Calculated properties

At the DFT-LDA level, FeIrMnGa in F$\bar{4}$3m (remark: doubtful) shows a unit cell volume (16 atoms) of 192.2 Å³.
At the SevenNet-0 (machine-learned potential) level, Rh$_5$Ni in P4/mmm shows a unit cell volume of 82.57 Å³ and a number of formula units Z of 1.
At the SevenNet-0 (machine-learned potential) level, CaCuF$_6$ in R$\bar{3}$ shows a unit cell volume (hexagonal axes) of 331.4 Å³ and a number of atoms in the cell of 24.
At the r2SCAN+rVV10 level, LaInS$_2$ in R3m shows a unit cell volume (hexagonal axes) of 344.3 Å³, a number of atoms in the cell of 12 and a volume per atom of 28.69 Å³.
At the DFT (PBEsol) level, VPO$_5$ in P4/nmm shows a unit cell volume (Z = 2) of 163.6 Å³.
At the SevenNet-0 (machine-learned potential) level, L11 PtCu in R$\bar{3}$m shows a unit cell volume (hexagonal axes) of 84.25 Å³, a number of atoms in the cell of 6 and a volume per atom of 14.04 Å³.
According to r2SCAN meta-GGA, HfTiOs$_2$P$_2$ in P$\bar{6}$2m has a unit cell volume (18 atoms) of 259.7 Å³.
According to r2SCAN meta-GGA, Ni$_{15}$Zn$_4$Sb in P4/mmm has a unit cell volume of 226.6 Å³ and a number of formula units Z of 1.
According to MACE-MPA-0 (machine-learned potential), SrMgHfPt2 in F222 has a unit cell volume (Z = 4) of 460.9 Å³.
At the r2SCAN meta-GGA level, AgP$_8$I in P$\bar{1}$ shows a unit cell volume (20 atoms) of 570.2 Å³ and a volume per atom of 28.51 Å³.
At the DFT (PBE) level, LaLuO$_3$ in P$\bar{3}$m1 shows a unit cell volume (10 atoms) of 145.9 Å³.
At the PBE+D3(BJ) level, MgCdHgZnTe$_4$ in I$\bar{4}$ shows a unit cell volume (16 atoms) of 528.3 Å³.